Calculated properties

According to r2SCAN, Pd8Zn2As in Immm has a ħω_p of 4.29 eV, a √⟨v_F²⟩ of 5.74 ×10⁵ m/s, a ρ0 × λ of 16.2 ×10⁻¹⁶ Ω m², a min. plasma freq. of 4.00 eV, a largest principal plasma frequency of 4.79 eV and a best-axis ρλ of 14.0 ×10⁻¹⁶ Ω m².
According to r2SCAN, MgAg3 in P63/mmc has an elastic constant C11 of 135 GPa, an elastic constant C12 of 71.6 GPa, an elastic constant C13 of 56.0 GPa, an elastic constant C33 of 156 GPa and an elastic constant C44 of 22.2 GPa.
At the r2SCAN level, the Zr3MgC2 (0001) surface in P6_3/mmc (top layer Zr, then C) shows a WF of 4.54 eV.
According to PBEsol, BaZnCr2O8 in R-3 has a calculated width of the largest electronic gap close to EF of 2.596 eV and a calculated ε(lowest unoccupied) − ε(highest occupied) of 2.596 eV.
At the AM05 level, AlAu2Pt in I-4m2 shows an electronic density of states near the Fermi level (within about 0.2 eV) of 0.290 states/eV per atom and a mean carrier speed at the Fermi energy of 8.981 10⁵ m/s.
According to PBEsol, AlCoMn2 in F-43m (+0.5% uniaxial strain along [001]) (remark: doubtful) has a highest spin magnetic moment among all atomic sites of 2.407 μ_B, a strain energy of 0.167 meV atom⁻¹ and a uniaxial stress (tension positive) of 0.951 GPa.
At the r2SCAN level, Ni7Fe2 in P-31m shows a Fe 3d PDOS at EF (states/eV/Fe atom) of 0.58 and a Ni 3d PDOS at EF (states/eV/Ni atom) of 0.72.
At the r2SCAN level, a F interstitial defect adjacent to an Y dopant on a Zr site in baddeleyite (ZrO2) (remark: Y_Zr–F_i(0) can rearrange into a lower defect; the host may rearrange around Y_Zr–F_i(0); Y_Zr–F_i can rearrange into a lower defect) shows a metastable transition level ε(0/1-) measured from the VBM of 1.10 eV.
At the r2SCAN with HSE06 band edges level, Ni on Zn's site in cubic ZnIn2S4 in Fd-3m (in the growth that favours it most) shows a ΔHf (EF = E_VBM + Eg/2) of 0.44 eV.
According to r2SCAN+rVV10, Ga7La8Si9 in P-6m2 has a shear modulus of 46 GPa and a Young's modulus of 117 GPa.
According to PBEsol, Mg2Zn4Se4TeS in Cm has a minimum optical phonon frequency ω_min at the Γ point (imaginary modes negative) of 38.03 cm-1.
At the r2SCAN level, AlGaZn2Sr in I4mm (remark: metallic, and in good metals electrons carry most of the heat) shows a Pugh's ductility index (B/G) of 1.59, a longitudinal sound velocity of 4.61 km/s, a speed of sound (transverse waves) of 2.69 km/s, a mean sound speed of 2.99 km/s, a TD of 325 K and a minimum lattice thermal conductivity of 0.74 W m⁻¹ K⁻¹.